Calculated properties

| Crystal | Symmetry | Case | Method | Remark | Barrier to splitting adsorbed N2 in r2SCAN [eV] | Barrier to splitting gaseous N2 in r2SCAN [eV] | Energy of N2's fragments side by side in r2SCAN [eV] | Transition-state energy for splitting N2 in r2SCAN [eV] |
|---|---|---|---|---|---|---|---|---|
| Ca2Pd2Ag | Immm | (001) surface | r2SCAN meta-GGA | on (001), next to Ca and Pd | 2.86 | 2.60 | 1.33 | 2.598 |